r2SCAN+U run on Co4BaRa3O12 [Cm] finished: unit cell volume (Z = 2) = 532.0 Å³
DFT-PBEsol run on Nb7Ta [I4/mmm] finished: volume of the unit cell (16 atoms) = 280.4 Å³
DFT-PBEsol run on FeZn [Pm-3m] finished: unit cell volume (2 atoms) = 23.92 Å³
DFT-PBEsol run on SnGeTe4 [P-42c] finished: volume of the conventional unit cell (12 atoms) = 407.3 Å³
r2SCAN+rVV10 run on In [Pm-3n] finished: unit cell volume = 210.9 Å³, number of atoms in the cell = 8
DFT-PBEsol run on HgGa2Se2 [C2/m] finished: unit-cell volume (10 atoms) = 263.2 Å³, volume per atom = 26.32 Å³
DFT (LDA) run on Ga3AlN4 [I-42m] finished: volume of the conventional unit cell (16 atoms) = 174.6 Å³, volume per atom = 10.91 Å³
DFT (r2SCAN) run on InSmBa2Se5 [Cmc2_1] finished: unit cell volume = 1110 Å³, number of formula units Z = 4, volume per atom = 30.83 Å³